compound  space group  system  method  remark  result
monoclinic RbPH$_2$  C2/c  -  r2SCAN  -  b-axis electron effective mass 0.46 m0; m$_e$* (⊥ bc) 0.49 m0; electron effective mass along c 0.81 m0
perovskite NdGaO$_3$(001) with a cubic TiC(100) overlayer  -  -  r2SCAN+rVV10  this method failed a lab check: work of separation  W$_{sep}$ 1.54 J/m²
orthorhombic VWAl  Cmcm  -  r2SCAN  -  calculated electronic band gap 0.00 eV
CdIn2SiO6  R3  +2.25% biaxial strain in the (0001) plane  r2SCAN+D4  -  strain energy 14.32 meV per atom; avg. in-plane stress (+ = tension) 8.811 GPa
tetragonal SrIr$_2$GaSi  P4/nmm  -  r2SCAN  -  ε$_1$ at 633 nm 1.3; dielectric loss factor ε″ at 633 nm wavelength 21
rhombohedral Na$_2$Sn(BO$_3$)$_2$  R$\bar{3}$  -  r2SCAN  -  E_above_hull 0.0 meV per atom; cohesive energy per atom 5.47 eV per atom; density 3.96 g/cm³; E$_{form}$ (SOC) -2.298 eV per atom
Ti4VO8  P1  -  r2SCAN+U  -  pressure derivative of the band gap -19.5 meV/GPa; calculated bandgap volume deformation potential α$_V$ 2.02 eV; calculated volume deformation potential of the minimum direct band gap 2.17 eV; d ln μ/d ln V of the magnetic moment μ 0.57; bulk modulus −V(∂P/∂V) 104 GPa
trigonal RbPm(SeO$_4$)$_2$  P$\bar{3}$  -  r2SCAN shifted to the HSE06 gap  4f levels left out  photon energy at which the direct absorption coefficient reaches 1 μm⁻¹ 6.57 eV; calculated offset of the absorption onset above the band gap 0.45 eV; photon energy at which the direct absorption coefficient reaches 10 μm⁻¹ 7.21 eV; coefficient of direct absorption for 589 nm light 0.00 per μm; η$_{max}$ of an ideal 0.5 μm thick solar cell (direct transitions only) 0.0 %